1. Li4AgCrCl8 (Cmmm): r2SCAN+U energy above the convex hull 15 meV per atom, ρ 2.82 g/cm³
2. CaBi2Cu2O4Se2 (I4/mmm): r2SCAN+rVV10 E_form -1.26 eV/atom
3. orthorhombic ordered ZnSe₀.₅Te₀.₅ (Pmn2₁, no. 31): Stillinger-Weber (force field) (remark: without LO-TO splitting) highest phonon wavenumber at q = 0 (without LO–TO splitting) 321 1/cm
4. Cu2W4O11Te2 (Immm): DFT (r2SCAN) bulk modulus 59 GPa
5. hexagonal Ba₃HfS₉Ta₂ (P6₃/mmc, no. 194): DFT (r2SCAN) magnetic moment 0.00 μB per atom
6. orthorhombic Pt₅RhY₆ (Immm, no. 71): DFT (r2SCAN) dNN(Y–Pt) 2.95 Å, dNN(Y–Rh) 3.00 Å
7. triclinic C₁₁H₁₃N₅O₆ (P1̄, no. 2): r2SCAN+rVV10 shifted to the HSE06 gap n(0) 1.74, electronic part of the relative permittivity (εel) 3.02, refractive index at a wavelength of 589 nm 1.79, Δn(λ → ∞) 0.261, birefringence at a wavelength of 589 nm 0.302, V-number 19
8. YTe2Se (Cmcm): r2SCAN+rVV10 energy per unit area required to peel a layer from the bulk 24.4 meV/Å^2, E_exf per atom 55 meV per atom, Fermi-level DOS of the isolated layer 0.15 per eV per atom, work function of the layer 4.77 eV, out-of-plane distance between a layer's outermost nuclei 8.69 Å
9. Sr2ScGaO5 (Ima2): DFT (r2SCAN) average Sr vibrational frequency ωav 137 1/cm, average Sc vibrational frequency ωav 297 1/cm, average Ga vibrational frequency ωav 251 1/cm, average O vibrational frequency ωav 393 1/cm
10. orthorhombic BaClCuO₂ (Cmcm, no. 63): hybrid DFT (HSE06) computed energy gap 2.90 eV
11. orthorhombic Ge₃Li₂Sm₂ (Cmcm, no. 63): DFT (r2SCAN) plasma frequency ωp 2.1 eV, rms electron speed at EF 0.42 ×10⁶ m/s, density of states at the Fermi level for both spins 0.19 per eV per atom, electron-phonon coupling parameter λep 0.26, electron-phonon coupling parameter for transport 0.26, median phonon energy weighted by α_tr²F(ω)/ω 15 meV
12. rhombohedral Cr₂GeMnSe₆ (R3, no. 146): DFT (r2SCAN) C11 126 GPa, C12 49.5 GPa, C13 50.8 GPa, C33 117 GPa, C44 44.7 GPa, C14 -5.0 GPa